DFT results

formula; space group; theory; remark; result
Au₃Mn; P6₃/mmc; DFT (PBEsol); not the ground state; total spin moment 4.31 μB per formula unit
B₂DyIr₃; P6/mmm; DFT (PBE); 4f moments left out; total spin moment per formula unit 0.00 μB
CaO₆Ru₂Sr; I4̄2m; DFT (PBEsol); another spin order may be lower; total magnetic moment 3.62 μB/formula unit
cooperite (platinum monosulfide); -; DFT (r2SCAN); -; magnetic moment 0.00 μB/formula unit